Computed values

formula	space group	method	Hf 5d partial density of states at the Fermi level per eV per Hf atom	Al 3p partial density of states at the Fermi level per eV per Al atom	C 2p partial density of states at the Fermi level per eV per C atom	S 3p partial density of states at the Fermi level per eV per S atom
AlHf₄C₂S	P6̄m2, no. 187	r2SCAN	0.32	0.11	0.022	0.019